Mg2Pt4AlSi3 in P-4m2, No. 115
functional: r2SCAN
imaginary dielectric function ε2 (interband only) at 3 eV: 8.3
imaginary dielectric function ε2 (interband only) at 5 eV: 7.4

TlBeGaCl4 in P2_1/m, No. 11
functional: r2SCAN+rVV10
me* along b: 0.52 m_e
electron m* at 14° relative to the a axis: 0.55 m_e
electron effective mass at 14° from the normal to the ab plane: 0.90 m_e

Ba2Sr6Ir in Fm-3m, No. 225
functional: r2SCAN
⟨q_Bader⟩(Ba): 0.40 e
⟨q_Bader⟩(Sr): 0.39 e
⟨q_Bader⟩(Ir): -3.17 e

In3AlSbP2As in Ima2, No. 46, ε_biax = +2% in the (001) plane, all other strains zero
functional: HSE06
computed band gap: 0.62 eV